{"formula": "TiTaC2", "sg": "#166", "xc": "the RPA on the bulk modulus (on r²SCAN's orbitals)", "bulk modulus by the RPA [GPa]": 295}